| Formula | Symmetry | Functional | Result | expt. |
|---|---|---|---|---|
| monoclinic N3H (hydrazoic acid) | Cc | r²SCAN+rVV10 shifted to the HSE06 gap | refractive index along c* at a wavelength of 589 nm 1.40; index of refraction along b at a wavelength of 589 nm 1.98; refractive index for 589 nm light polarised parallel to the a-axis 1.98 | - |
| trigonal AmTiSbO6 | P312 | r²SCAN shifted to the HSE06 gap | n_o(589 nm) 2.08; n (E ∥ c, λ = 589 nm) 2.04 | - |
| monoclinic PbSnBr4 | P2/m | r²SCAN shifted to the HSE06 gap with spin–orbit coupling | refractive index for 589 nm light polarised parallel to the a-axis 2.38; index of refraction along b at a wavelength of 589 nm 2.49; n (E ∥ c, λ = 589 nm) 2.49 | - |
| monoclinic TaIrSe4 | Cm | r²SCAN+rVV10 shifted to the HSE06 gap | index of refraction along b at a wavelength of 589 nm 3.37; refractive index at 589 nm normal to the bc plane 3.38; n (E ∥ c, λ = 589 nm) 4.24 | - |
| monoclinic Tl2USnSe4 | P2/m | r²SCAN+rVV10 shifted to the HSE06 gap | RI at 589 nm (3° from the c axis) 3.39; refractive index at 589 nm for light polarized almost perpendicular to the bc plane 3.50; index of refraction along b at a wavelength of 589 nm 3.95 | - |
| rhombohedral GdCl2 (gadolinium dichloride) | R3m | r²SCAN+rVV10 shifted to the HSE06 gap | n_o(589 nm) 3.07; n (E ∥ c, λ = 589 nm) 2.03 | - |
| Rb4NiSbCl12 | Cmmm | r²SCAN+U+rVV10 shifted to the HSE06 gap | refractive index for 589 nm light polarised parallel to the a-axis 1.17; index of refraction along b at a wavelength of 589 nm 1.62; n (E ∥ c, λ = 589 nm) 1.91 | - |
| triclinic C10H12F6NO2P | P-1 | r²SCAN+rVV10 shifted to the HSE06 gap | refractive index at 589 nm in a direction 46° from the b axis 1.46; refractive index at 589 nm in a direction 33° from the a axis 1.87; index of refraction at 589 nm along another principal axis inclined at 46° to b 1.95 | - |
| Sr2PaO4 | Pbam | r²SCAN shifted to the HSE06 gap | refractive index for 589 nm light polarised parallel to the a-axis 0.61; index of refraction along b at a wavelength of 589 nm 1.92; n (E ∥ c, λ = 589 nm) 2.10 | - |
| tetragonal Zn2SiO4 (zinc silicate) | I-42m | r²SCAN shifted to the HSE06 gap | n_o(589 nm) 1.71; n (E ∥ c, λ = 589 nm) 1.69 | Zn2SiO4 (willemite, R-3): refractive index = 1.694 (at 589 nm, in the basal plane), refractive index = 1.715 (at 589 nm, along c) |
| tetragonal Cs2SrCaBi2 | P-4m2 | r²SCAN+rVV10 shifted to the HSE06 gap | n_o(589 nm) 3.22; n (E ∥ c, λ = 589 nm) 3.39 | - |
| orthorhombic Na3Gd(CO3)3 | Ama2 | r²SCAN shifted to the HSE06 gap | refractive index for 589 nm light polarised parallel to the a-axis 1.59; index of refraction along b at a wavelength of 589 nm 1.61; n (E ∥ c, λ = 589 nm) 1.55 | - |
| tetragonal NiCoFeF6 | P42nm | r²SCAN+U shifted to the HSE06 gap | n_o(589 nm) 1.56; n (E ∥ c, λ = 589 nm) 1.58 | - |
| Rb2(OH)I | P21/m | r²SCAN+rVV10 shifted to the HSE06 gap | index of refraction along b at a wavelength of 589 nm 1.68; refractive index at 589 nm in a direction 34° from the a axis 1.69; RI at 589 nm (15° from the c axis) 1.69 | - |
| Am2ReO5 | I4/m | r²SCAN shifted to the HSE06 gap | n_o(589 nm) 3.41; n (E ∥ c, λ = 589 nm) 3.59 | - |
| triclinic FeGe4P4 | P1 | r²SCAN shifted to the HSE06 gap | RI at 589 nm (27° from the c axis) 4.38; refractive index at 589 nm in a direction 8° from the b axis 4.52; refractive index at 589 nm in a direction 47° from the a axis 4.74 | - |